Calculated properties

According to r²SCAN+rVV10, Na₂NpF₆ (P321) has a cell volume V of 110.1 Å³ and a number of formula units Z of 1. According to LAK, Sr₁₈Zn₃₅Si₃P₃₄ (P3m1) has a unit cell volume of 1916 Å³ and a number of formula units Z of 1.